Computed values

| Crystal | Space group | System | Theory | Lattice thermal conductivity (κl) along [100] [W m⁻¹ K⁻¹] | b-axis lattice thermal conductivity [W m⁻¹ K⁻¹] | c-axis phonon thermal conductivity kph [W m⁻¹ K⁻¹] |
|---|---|---|---|---|---|---|
| BaTe2O6 | Cmcm, #63 | at 300 K | r2SCAN meta-GGA | 2.5 | 0.67 | 2.2 |